Within r²SCAN with independent particles and HSE06's gap, C42H22O2N6S8 [P-1] (gap: HSE06, wavelength: 589, thickness: 500) is found to have an absorption coefficient at 589 nm of 2.94 per μm, a photovoltaic efficiency limit for an absorber thickness of 500 nm of 15.4 % and an electronic contribution to the relative permittivity at the independent-particle level of 5.10.

Ti4GaC2 [Cmcm] was studied in r²SCAN, where its electron occupation of the 3d subshell per titanium atom equals 2.8, its occupied Ti 3d band center relative to the Fermi level equals -2.13 eV, its electron occupation of the 4s subshell per gallium atom equals 1.2, its occupied Ga 4s band center relative to the Fermi level equals -6.70 eV, its electron occupation of the 4p subshell per gallium atom equals 2.6 and its occupied Ga 4p band center relative to the Fermi level equals -2.22 eV.

Within v2-sregTM, Fe3Rh [Fm-3m] is found to have a calculated band gap Eg of 0.00 eV.

NaNCO [R3m] was studied in DD-RSH-CAM, where its calculated band gap Eg equals 8.95 eV.

Within r²SCAN+rVV10, Cs2GeSe4 [C2/m] is found to have a square root of the per-axis mean-square displacement (MSD) of Cs at 298 K of 0.170 Å, a square root of the per-axis mean-square displacement (MSD) of Ge at 298 K of 0.140 Å and a square root of the per-axis mean-square displacement (MSD) of Se at 298 K of 0.158 Å.

Within the study of adsorption in HSE06 (starting from r²SCAN's structures), the (110) surface of LiCuO [I4/mmm] is found to have a CO adsorption energy (HSE06) of 0.12 eV.

YCrF6 [R-3] (-1.5% biaxial strain in the (0001) plane) was studied in PBEsol, where its calculated band gap Eg equals 2.12 eV.

Within r²SCAN, La5Pt2Au2 [Cmce] is found to have an enthalpy of formation of -0.95 eV atom⁻¹.